First-principles data

Formula, Symmetry, Functional, Result
SrGaGeH, P3m1, DFT-HSE06, unit cell volume (4 atoms) 77.00 Å³
InGa7P8, P3m1, GFN1-xTB (tight binding), unit cell volume 364.7 Å³; number of atoms in the cell 16